Computed values

When Pt5NiP (P4/mmm) is calculated with PET-OMat-S (machine-learned potential), the volume of the conventional unit cell (7 atoms) is 105.2 Å³.
We ran DFT-r2SCAN on Zn4SeSTe2 (C2) and found that its volume of the unit cell is 393.4 Å³ and its number of formula units Z is 2.
When Nb4NiP (P4/mcc) is calculated with DFT-PBE, the volume of the conventional unit cell is 189.0 Å³ and the number of atoms in the cell is 12.
We ran DFT-r2SCAN on cubic ordered HfZrMo$_{0.75}$W$_{0.25}$Ir (P$\bar{4}$3m) and found that its cell volume is 283.1 Å³ and its number of atoms in the cell is 16.